Simulation summary

monoclinic Sr6Au2O in P21/c
functional: r²SCAN
Sr 4d partial density of states at the Fermi level per eV per Sr atom: 0.67
Au 5d partial density of states at the Fermi level per eV per Au atom: 0.039
O 2p partial density of states at the Fermi level per eV per O atom: 0.052

tetragonal YMg4Au2 in P42/mnm
functional: r²SCAN
Y 4d partial density of states at the Fermi level per eV per Y atom: 1.51
Au 5d partial density of states at the Fermi level per eV per Au atom: 0.056

triclinic Li3Nb4VO12 in P1
functional: r2SCAN+U
Nb 4d partial density of states at the Fermi level per eV per Nb atom: 0.84
V 3d partial density of states at the Fermi level per eV per V atom: 0.14
O 2p partial density of states at the Fermi level per eV per O atom: 0.045

tetragonal MnNi2Pt in I-4m2
functional: r²SCAN
Mn 3d partial density of states at the Fermi level per eV per Mn atom: 0.52
Ni 3d partial density of states at the Fermi level per eV per Ni atom: 1.36
Pt 5d partial density of states at the Fermi level per eV per Pt atom: 0.73

BaAu2Al2 in C2/c
functional: r²SCAN
Ba 5d partial density of states at the Fermi level per eV per Ba atom: 0.46
Au 5d partial density of states at the Fermi level per eV per Au atom: 0.064
Al 3p partial density of states at the Fermi level per eV per Al atom: 0.40

Sr4Ir2Zn3 in C2/m
functional: r²SCAN
Sr 4d partial density of states at the Fermi level per eV per Sr atom: 0.56
Ir 5d partial density of states at the Fermi level per eV per Ir atom: 0.39
Zn 3d partial density of states at the Fermi level per eV per Zn atom: 0.011

VMoFe2 in P4/mmm
functional: r²SCAN
V 3d partial density of states at the Fermi level per eV per V atom: 0.63
Mo 4d partial density of states at the Fermi level per eV per Mo atom: 0.70
Fe 3d partial density of states at the Fermi level per eV per Fe atom: 0.42

Ti2Pd8Zn in C2/m
functional: r²SCAN
Ti 3d partial density of states at the Fermi level per eV per Ti atom: 1.20
Pd 4d partial density of states at the Fermi level per eV per Pd atom: 0.26
Zn 3d partial density of states at the Fermi level per eV per Zn atom: 0.009

tetragonal TiPt7 in I4/mmm
functional: r²SCAN
Ti 3d partial density of states at the Fermi level per eV per Ti atom: 0.31
Pt 5d partial density of states at the Fermi level per eV per Pt atom: 0.88

rhombohedral AuSnS2 in R-3m
functional: r2SCAN+rVV10
Au 5d partial density of states at the Fermi level per eV per Au atom: 0.094
Sn 5s partial density of states at the Fermi level per eV per Sn atom: 0.52
Sn 5p partial density of states at the Fermi level per eV per Sn atom: 0.020
S 3p partial density of states at the Fermi level per eV per S atom: 0.45

cubic YAgZnIn in F-43m
functional: r²SCAN
Y 4d partial density of states at the Fermi level per eV per Y atom: 0.54
Ag 4d partial density of states at the Fermi level per eV per Ag atom: 0.030
Zn 3d partial density of states at the Fermi level per eV per Zn atom: 0.007
In 5s partial density of states at the Fermi level per eV per In atom: 0.025
In 5p partial density of states at the Fermi level per eV per In atom: 0.23

Ni2CuBi4 in Cmcm
functional: r2SCAN+rVV10
Ni 3d partial density of states at the Fermi level per eV per Ni atom: 0.39
Cu 3d partial density of states at the Fermi level per eV per Cu atom: 0.086
Bi 6s partial density of states at the Fermi level per eV per Bi atom: 0.025
Bi 6p partial density of states at the Fermi level per eV per Bi atom: 0.35

tetragonal Ca2RhZn3Ge4 in P-4m2
functional: r²SCAN
Ca 3d partial density of states at the Fermi level per eV per Ca atom: 0.26
Rh 4d partial density of states at the Fermi level per eV per Rh atom: 0.88
Zn 3d partial density of states at the Fermi level per eV per Zn atom: 0.015
Ge 4s partial density of states at the Fermi level per eV per Ge atom: 0.055
Ge 4p partial density of states at the Fermi level per eV per Ge atom: 0.37

monoclinic Ag3Al5 in C2/m
functional: r²SCAN
Ag 4d partial density of states at the Fermi level per eV per Ag atom: 0.067
Al 3p partial density of states at the Fermi level per eV per Al atom: 0.25

tetragonal Ti2CuAu in P4mm
functional: r²SCAN
Ti 3d partial density of states at the Fermi level per eV per Ti atom: 0.67
Cu 3d partial density of states at the Fermi level per eV per Cu atom: 0.056
Au 5d partial density of states at the Fermi level per eV per Au atom: 0.047

tetragonal Y3RhPd2 in P4/mmm
functional: r²SCAN
Y 4d partial density of states at the Fermi level per eV per Y atom: 0.56
Rh 4d partial density of states at the Fermi level per eV per Rh atom: 0.65
Pd 4d partial density of states at the Fermi level per eV per Pd atom: 0.15

La3InSb in Fmmm
functional: r2SCAN+rVV10
La 5d partial density of states at the Fermi level per eV per La atom: 0.68
La 4f partial density of states at the Fermi level per eV per La atom: 0.069
In 5s partial density of states at the Fermi level per eV per In atom: 0.015
In 5p partial density of states at the Fermi level per eV per In atom: 0.19
Sb 5s partial density of states at the Fermi level per eV per Sb atom: 0.008
Sb 5p partial density of states at the Fermi level per eV per Sb atom: 0.056

tetragonal MgHfRhIn in P4mm
functional: r²SCAN
Hf 5d partial density of states at the Fermi level per eV per Hf atom: 0.57
Rh 4d partial density of states at the Fermi level per eV per Rh atom: 0.38
In 5s partial density of states at the Fermi level per eV per In atom: 0.031
In 5p partial density of states at the Fermi level per eV per In atom: 0.17

BaNi5Si2 in Immm
functional: r²SCAN
Ba 5d partial density of states at the Fermi level per eV per Ba atom: 0.58
Ni 3d partial density of states at the Fermi level per eV per Ni atom: 0.51
Si 3p partial density of states at the Fermi level per eV per Si atom: 0.46

orthorhombic TaPd8Al2 in Immm
functional: r²SCAN
Ta 5d partial density of states at the Fermi level per eV per Ta atom: 0.75
Pd 4d partial density of states at the Fermi level per eV per Pd atom: 0.16
Al 3p partial density of states at the Fermi level per eV per Al atom: 0.34

monoclinic RhPtZn in Pm
functional: r²SCAN
Rh 4d partial density of states at the Fermi level per eV per Rh atom: 1.11
Pt 5d partial density of states at the Fermi level per eV per Pt atom: 0.61
Zn 3d partial density of states at the Fermi level per eV per Zn atom: 0.015

TaAgAu2 in P4/mmm
functional: r²SCAN
Ta 5d partial density of states at the Fermi level per eV per Ta atom: 1.17
Ag 4d partial density of states at the Fermi level per eV per Ag atom: 0.049
Au 5d partial density of states at the Fermi level per eV per Au atom: 0.15

orthorhombic Y3Mg2Ag3 in Immm
functional: r²SCAN
Y 4d partial density of states at the Fermi level per eV per Y atom: 0.84
Ag 4d partial density of states at the Fermi level per eV per Ag atom: 0.052

rhombohedral Mg2PdSi in R3m
functional: r²SCAN
Pd 4d partial density of states at the Fermi level per eV per Pd atom: 0.15
Si 3p partial density of states at the Fermi level per eV per Si atom: 0.36